According to r²SCAN, CaIn3 (I4/mmm) has a cell volume V of 209.9 Å³, a number of formula units Z of 2 and a volume per atom of 26.24 Å³.

According to r²SCAN+D4, SiTeS (Ima2) has a cell volume V of 370.1 Å³ and a number of atoms in the cell of 12.

At the rSCAN level, SrRhNiGa2 (I-4m2) shows a cell volume V (Z = 2) of 186.9 Å³ and a volume per atom of 18.69 Å³.

At the r²SCAN level, rock-salt ThS shows a cell volume V (Z = 4) of 187.4 Å³.

According to r²SCAN+D3(BJ)-ATM, CaGaAsO (P63mc) has a cell volume V of 149.0 Å³ and a number of formula units Z of 2.

According to r²SCAN, BaNiCu2 (R3m) has a cell volume V (hexagonal axes, Z = 3) of 246.4 Å³ and a volume per atom of 20.53 Å³.

According to r²SCAN, CoAl2Si2 (C2/m) has a cell volume V (Z = 4) of 278.8 Å³.

At the LDA level, Cd2Zn2S3Se (Cmm2) shows a cell volume V of 354.3 Å³ and a number of atoms in the cell of 16.